Simulation summary

## ZnPb₂NSb (P2₁/m, #11)
SevenNet-0 (machine-learned potential) results
unit cell volume: 263.2 Å³
number of formula units Z: 2
volume per atom: 26.32 Å³

## Ga₂AlRb₃O₆ (C2/m, #12)
DFT-PBEsol results
unit cell volume (24 atoms): 304.4 Å³

## AgYSrSe₃ (Cmcm, #63)
DFT-r2SCAN results
unit cell volume (24 atoms): 618.8 Å³
volume per atom: 25.78 Å³

## PtIrMo₆ (Pm3̄, #200)
r2SCAN-L results
unit cell volume: 125.0 Å³
number of formula units Z: 1

## Co₃Fe₅ (Im3̄m, #229)
DFT-PBE results
unit cell volume: 184.5 Å³
number of formula units Z: 2

## Ti₂WC₂Si (P6₃/mmc, #194)
DFT-r2SCAN results
unit cell volume: 143.7 Å³
number of atoms in the cell: 12
volume per atom: 11.98 Å³

## HgSb2SeSCl2 (Cm)
DFT-r2SCAN results
unit cell volume: 405.7 Å³
number of atoms in the cell: 14

## Pd₄Zr₆TiHf (I4mm, #107)
DFT-r2SCAN results
unit cell volume: 466.9 Å³
number of formula units Z: 2
volume per atom: 19.45 Å³

## Pt₃Rh₄Fe₂ (C2/m, #12)
DFT-HSE06 results
remark: not the ground state; doubtful
unit cell volume: 255.6 Å³
number of formula units Z: 2

## A15 RhCr₃
SevenNet-l3i5 (machine-learned potential) results
unit cell volume (8 atoms): 99.62 Å³

## protactinium diphosphide (PaP₂) (P4/nmm, #129)
DFT-r2SCAN results
unit cell volume: 117.4 Å³
number of atoms in the cell: 6

## ReWS₂Te₂ (P3̄m1, #164)
rev-vdW-DF2 results
unit cell volume: 252.0 Å³
number of atoms in the cell: 12
volume per atom: 21.00 Å³

## LuAlLa₂O₆ (P3m1, #156)
SevenNet-0 (machine-learned potential) results
unit cell volume (10 atoms): 141.0 Å³

## Al₆Zn₂HfLu₃ (R3m, #160)
PET-OMat-S (machine-learned potential) results
unit cell volume (hexagonal axes, Z = 3): 666.9 Å³

## GaIrSr (P4/nmm, #129)
DFT-r2SCAN results
unit cell volume: 143.0 Å³
number of formula units Z: 2

## PbFe₂La (P6₃/mmc, #194)
DFT-PBEsol results
unit cell volume (8 atoms): 170.9 Å³

## Ni₆PtPd (Pmm2, #25)
DFT-PBEsol results
unit cell volume: 92.85 Å³
number of atoms in the cell: 8
volume per atom: 11.61 Å³

## Cd4Zn4STe7 (Cm)
Stillinger-Weber (force field) results
unit cell volume: 952.5 Å³
number of formula units Z: 2

## LiCd2GaTe4 (I-42m)
PBEsol+D3(BJ) results
unit cell volume (Z = 2): 492.4 Å³

## CaMg2Bi2 (P-3m1)
SCAN results
unit cell volume: 149.0 Å³
number of formula units Z: 1

## Al₃Te₂S (P3̄m1, #164)
DFT-r2SCAN results
unit cell volume (Z = 1): 133.2 Å³
volume per atom: 22.20 Å³

## ZrPt₂GeN₄ (Cm, #8)
DFT-PBEsol results
unit cell volume: 215.1 Å³
number of formula units Z: 2

## CuSr₆Ba₂₃O₃₀ (P1, #1)
PBE0 results
unit cell volume (60 atoms): 1214 Å³

## VHf₂S₆ (C2/m, #12)
PBE+D3(BJ) results
unit cell volume (18 atoms): 357.5 Å³

## MoZrTi₂SeS₇ (Cm, #8)
r2SCAN+rVV10 results
unit cell volume (Z = 2): 489.0 Å³

## Bi₂TeO₆ (Cmce, #64)
GAM results
unit cell volume: 508.5 Å³
number of formula units Z: 4

## TiTaGe₂Si₂ (F222, #22)
PET-MAD-S 1.6 (machine-learned potential) results
unit cell volume (24 atoms): 359.9 Å³

## Ga₄B₂N₄AsP (Cm, #8)
DFT-HSE06 results
unit cell volume (24 atoms): 284.0 Å³

## GeSeS (I2₁2₁2₁, #24)
DFT-r2SCAN results
unit cell volume (12 atoms): 315.1 Å³

## VNb₃Ta₄ (P4/mmm, #123)
DFT-r2SCAN results
unit cell volume (8 atoms): 139.7 Å³

## RuCo₂VTa₂ (C2/m, #12)
r2SCAN+rVV10 results
unit cell volume: 162.7 Å³
number of atoms in the cell: 12

## Pt₂IrB₂ (R3̄m, #166)
DFT (LDA) results
unit cell volume (hexagonal axes): 174.8 Å³
number of atoms in the cell: 15
volume per atom: 11.65 Å³